Simulation summary

With r²SCAN, we obtain for AlB12C6N10 (Amm2) a unit-cell volume of 1157 Å³ and a number of formula units Z of 4. Calculations on Pd (Fm-3m) with PBE yield a unit-cell volume of 61.39 Å³, a number of atoms in the cell of 4 and a volume per atom of 15.35 Å³. Calculations on Rb2CaSnO4 (P2/m, no. 10) with r²SCAN+D3(BJ) yield a unit-cell volume of 126.0 Å³ and a number of atoms in the cell of 8. Calculations on SiGe7 (R3) with r²SCAN yield a unit-cell volume (hexagonal axes, 24 atoms) of 490.5 Å³. Calculations on In3PAs2 (P3m1, no. 156) with r²SCAN yield a unit-cell volume (6 atoms) of 165.2 Å³. With LDA, we obtain for W2Se3Te (Pmc21) a unit-cell volume (12 atoms) of 251.3 Å³. Calculations on MgGe2PbO5 (P3m1, no. 156) with rVV10 yield a unit-cell volume of 135.9 Å³, a number of formula units Z of 1 and a volume per atom of 15.10 Å³. Calculations on Sn3Si2Ge2C3 (Cm, no. 8) with SG4 yield a unit-cell volume (Z = 2) of 335.2 Å³. With r²SCAN+rVV10, we obtain for Y2NiBi4 (P-4m2) a unit-cell volume of 186.5 Å³ and a number of formula units Z of 1. With SevenNet-0 (machine-learned potential), we obtain for Co2AgAl (P-6m2, no. 187) a unit-cell volume of 53.43 Å³, a number of formula units Z of 1 and a volume per atom of 13.36 Å³. Calculations on D022 TaAl3 with PBE yield a unit-cell volume (Z = 2) of 127.4 Å³. With PBE, we obtain for rutile-type BeF2 a unit-cell volume of 47.86 Å³, a number of formula units Z of 2 and a volume per atom of 7.977 Å³. With PBEsol, we obtain for Ca6Bi3Br2Cl (P31m, no. 157) a unit-cell volume of 426.5 Å³ and a number of formula units Z of 1. With PBE, we obtain for LiBiHf2O6 (C2/m, no. 12) a unit-cell volume of 308.7 Å³ and a number of formula units Z of 2. Calculations on VTaO4 (I41md, no. 109) with MACE-MPA-0 (machine-learned potential) yield a unit-cell volume (24 atoms) of 277.5 Å³. Calculations on AgHgBr3 (Cmc21, no. 36) with optB86b-vdW yield a unit-cell volume of 590.4 Å³, a number of atoms in the cell of 20 and a volume per atom of 29.52 Å³. With PET-OMAD-S (machine-learned potential), we obtain for ordered Ba0.125Sr0.875Sn2 (Pm, no. 6) a unit-cell volume (24 atoms) of 746.9 Å³. With r²SCAN+rVV10+SOC, we obtain for CsTlBr2 (R-3m, no. 166) a unit-cell volume (hexagonal axes) of 491.3 Å³, a number of atoms in the cell of 12 and a volume per atom of 40.94 Å³. Calculations on IrPd3 (Pm-3m, no. 221) with PET-OMat-S (machine-learned potential) yield a unit-cell volume (4 atoms) of 59.92 Å³. Calculations on AlInN2 (Cm, no. 8) with PET-OMat-S (machine-learned potential) yield a unit-cell volume of 259.2 Å³ and a number of formula units Z of 6. With PET-MAD-S 1.6 (machine-learned potential), we obtain for orthorhombic Mo2C a unit-cell volume (12 atoms) of 149.2 Å³. With r²SCAN+rVV10, we obtain for Zr2S3Te (P3m1) a unit-cell volume (6 atoms) of 148.9 Å³ and a volume per atom of 24.81 Å³. Calculations on BiSbTe2Cl2 (Pm) with optB88-vdW yield a unit-cell volume of 198.1 Å³, a number of atoms in the cell of 6 and a volume per atom of 33.01 Å³. Calculations on C8H10O2 (P21/c, no. 14) with r²SCAN+rVV10 yield a unit-cell volume of 652.8 Å³ and a number of atoms in the cell of 80. Calculations on P4Se3 (Pnma, no. 62) with r²SCAN+D3(BJ) yield a unit-cell volume of 741.7 Å³ and a number of atoms in the cell of 28. With PET-OMat-S (machine-learned potential), we obtain for WMoGeSi3 (P4mm, no. 99) a unit-cell volume of 84.28 Å³ and a number of formula units Z of 1. With LDA, we obtain for TaMoN2 (P-3m1) a unit-cell volume of 40.04 Å³, a number of atoms in the cell of 4 and a volume per atom of 10.01 Å³. Calculations on Na4Al3Ge3O12(NO2) (P-4, no. 81) with r²SCAN yield a unit-cell volume of 742.0 Å³, a number of atoms in the cell of 50 and a volume per atom of 14.84 Å³. With vdW-DF3-opt1, we obtain for Hf5Cr (Cmmm, no. 65) a unit-cell volume (Z = 2) of 237.6 Å³ and a volume per atom of 19.80 Å³. Calculations on ICl (P21/c, no. 14) with PBE0 (remark: it relaxed far from the starting structure) yield a unit-cell volume (16 atoms) of 729.6 Å³. Calculations on infinite-layer SrCuO2 with PBEsol yield a unit-cell volume (4 atoms) of 52.02 Å³ and a volume per atom of 13.01 Å³. With MACE-MPA-0 (machine-learned potential), we obtain for FeB-type HfSi a unit-cell volume of 136.2 Å³ and a number of atoms in the cell of 8.